First-principles data

Ni<sub>8</sub>Ge in I4/mmm, No. 139 / r²SCAN / mean on site force constant (Ni): 156 N/m / mean on site force constant (Ge): 143 N/m